compound & space group & functional & remark & result \\
\hline
Mg$_3$Pd$_3$Au$_2$ & Pmmm & r²SCAN & - & unit-cell volume (Z = 1) 129.1 Å³ \\
Pb$_3$Ni$_3$O$_{11}$ & Pn-3 & r²SCAN & - & conventional cell volume 711.3 Å³; number of formula units Z 4 \\
InGaSe$_3$ & C2/m & PET-OMat-S+D3(BJ) (machine-learned potential) & - & unit-cell volume (20 atoms) 522.5 Å³ \\
AuCu$_4$Mg$_2$Zn$_2$ & Imm2 & GGA-PBEsol & - & cell volume 250.1 Å³; number of formula units Z 2 \\
anti-Ruddlesden-Popper Ca$_4$Sb$_2$O & - & RPBE & - & unit-cell volume 374.2 Å³; number of atoms in the cell 14 \\
Ta$_3$Sn & Pm-3n & GGA-PBEsol & - & volume of the unit cell (Z = 2) 145.6 Å³ \\
AgBiF4 & P4/mmm & r²SCAN & - & unit cell volume 91.08 Å³; number of formula units Z 1 \\
LaHfN$_2$ & R-3m & r²SCAN & - & unit cell volume (hexagonal axes, 12 atoms) 171.5 Å³ \\
Sn2(AsO4)(PO4)(OH)2·2H2O & P1 & r²SCAN & - & conventional cell volume (22 atoms) 248.4 Å³; volume per atom 11.29 Å³ \\
aluminium sulphide & I4$_1$md & GGA-PBEsol & - & unit-cell volume (Z = 4) 471.1 Å³; volume per atom 23.55 Å³ \\
AcAgPo2 & R-3m & r2SCAN+rVV10 & - & cell volume V (hexagonal axes, 12 atoms) 421.4 Å³ \\
Ba$_2$TiSnO$_6$ & Pmm2 & rigid-ion Morse (force field) & doubtful & cell volume V (10 atoms) 134.4 Å³ \\
Ta2NbV3C3 & P3m1 & PET-OMat-S (machine-learned potential) & - & unit cell volume (Z = 1) 112.8 Å³; volume per atom 12.53 Å³ \\
mercury(I) molybdate & Cmcm & r²SCAN & - & cell volume (Z = 4) 542.9 Å³ \\
germanium(IV) sulfide & I-42d & GGA-PBEsol & - & cell volume V (Z = 4) 281.2 Å³ \\
HfGaAl$_2$ & P4/mmm & PET-OMat-S (machine-learned potential) & - & unit cell volume (Z = 1) 68.41 Å³ \\
cobalt difluoride & P4$_2$/mnm & GGA-PBE & - & unit cell volume 72.40 Å³; number of atoms in the cell 6 \\
CsCl-type LiMg & - & GGA-PBEsol & - & volume of the unit cell 39.62 Å³; number of formula units Z 1 \\
CdZn3S4 & R3m & PBEsol+U & - & unit-cell volume (hexagonal axes) 497.1 Å³; number of formula units Z 3; volume per atom 20.71 Å³ \\
Ca$_2$Rh$_2$Fe$_2$As$_3$P & C2 & GGA-PBEsol & - & unit-cell volume 327.5 Å³; number of atoms in the cell 20; volume per atom 16.38 Å³ \\
V3Ru2Ir & C2/m & OFR2 & - & unit-cell volume (Z = 2) 161.1 Å³; volume per atom 13.43 Å³ \\
cubic titanium trialuminide & - & EAM (force field) & - & unit-cell volume (Z = 1) 67.87 Å³ \\
KCr$_2$O$_4$ & P2$_1$/m & r²SCAN & - & volume of the unit cell 184.9 Å³; number of formula units Z 2 \\
Cr$_3$Ti$_4$(PO$_4$)$_6$ & P-1 & r2SCAN+U & - & unit cell volume 429.2 Å³; number of formula units Z 1 \\